compound, symmetry, functional, remark, result
MoPt₅, "Cmmm, #65", MACE-MPA-0 (machine-learned potential), -, conventional cell volume (Z = 2) 187.0 Å³
InCu₂, "P3̄m1, #164", DFT (PBE), -, conventional cell volume (3 atoms) 48.99 Å³
ZrTaTi₆Si₈, "Pmm2, #25", DFT (PBE), -, unit cell volume 244.8 Å³; number of atoms in the cell 16
AgNbO3, Pm-3m, DFT (PBE), -, unit cell volume (Z = 1) 63.52 Å³
Ba₂Mg, "I4/mmm, #139", DFT (r2SCAN), -, conventional cell volume (Z = 2) 303.4 Å³
tetragonal CsAuCl₃ perovskite, -, vdW-DF2, -, cell volume V 659.2 Å³; number of atoms in the cell 20; volume per atom 32.96 Å³
Zn5S2Se3, R3m, DFT (r2SCAN), -, unit cell volume (hexagonal axes) 643.2 Å³; number of formula units Z 3; volume per atom 21.44 Å³
YTa2Ga4, I4/mmm, DFT (r2SCAN), -, volume of the unit cell 248.7 Å³; number of formula units Z 2
Ti2ZnN, P63/mmc, SOGGA, -, unit cell volume (Z = 2) 101.5 Å³
Ag₄In, "I4/m, #87", PET-OMat-S (machine-learned potential), -, conventional cell volume (Z = 2) 187.6 Å³
WMo₂Te₂Se₄, "P3m1, #156", r2SCAN+rVV10, -, volume of the unit cell (Z = 1) 206.1 Å³
Ge2C, P3m1, DFT (PBE), -, unit cell volume (12 atoms) 181.6 Å³
Mg₂₄Zn₈Te₃₁S, "R3m, #160", HSEsol, -, "unit cell volume (hexagonal axes, Z = 3) 6042 Å³; volume per atom 31.47 Å³"
Ba₃Cu₄Si₂, "P6̄2m, #189", DFT (r2SCAN), -, unit cell volume (Z = 1) 226.5 Å³
Ca2Ni4AgSb3, P-4m2, PET-OMat-S (machine-learned potential), -, unit cell volume (Z = 1) 194.3 Å³
Re₃Ge, "Pm3̄n, #223", DFT (r2SCAN), -, volume of the conventional unit cell 117.3 Å³; number of atoms in the cell 8
Ca₃Cu₃Ga₆Sn₂Si, "C2, #5", DFT (r2SCAN), -, volume of the conventional unit cell 587.0 Å³; number of formula units Z 2; volume per atom 19.57 Å³
C6H8P2O4S, P21/m, r2SCAN+D3(BJ), -, unit cell volume (42 atoms) 535.8 Å³
In₂GeS, "I4̄2d, #122", MACE-MPA-0 (machine-learned potential), -, unit cell volume 455.1 Å³; number of atoms in the cell 16
PdAsTe, P213, rev-vdW-DF2, -, cell volume 258.5 Å³; number of formula units Z 4
LaRh, "Cmcm, #63", AM05, -, volume of the unit cell 180.9 Å³; number of formula units Z 4; volume per atom 22.61 Å³
CaLaLuZn, "I4/mmm, #139", DFT (PBEsol), -, unit-cell volume (16 atoms) 468.0 Å³
Nb₃Ga₂, "P4/mbm, #127", r2SCAN+rVV10, -, unit-cell volume (Z = 2) 166.1 Å³
B1 YN, -, DFT (r2SCAN), -, conventional cell volume (Z = 4) 117.4 Å³
TaPt₃S₂Se₆, "Pm, #6", PBE+D3(BJ), -, unit cell volume (Z = 1) 243.3 Å³
super-tetragonal BiFeO₃, -, DFT (PBE), not the ground state, volume of the conventional unit cell (Z = 1) 69.86 Å³
PbGe₂Se₂Te, "Cm, #8", MACE-MPA-0 (machine-learned potential), -, conventional cell volume 328.3 Å³; number of formula units Z 2
V5Ir, Cmmm, r2SCAN-L, -, unit cell volume (Z = 2) 160.7 Å³; volume per atom 13.40 Å³
half-Heusler YPdSb, "F4̄3m, #216", r2SCAN+SOC, -, unit-cell volume 284.5 Å³; number of atoms in the cell 12
GaNbO₄, "F4̄3m, #216", SevenNet-0 (machine-learned potential), -, cell volume V (24 atoms) 623.8 Å³
spinel ZnIn₂O₄, -, WC, -, cell volume V (Z = 8) 722.9 Å³
LiCu3, Pmm2, AM05, -, unit cell volume 46.23 Å³; number of atoms in the cell 4